Simulation summary

[HSE06] AgIn2AsTe2 in I-4m2, (001) surface, ending in half a plane of Ag over Te, from the bulk band edges: conduction band minimum below the vacuum level = 4.55 eV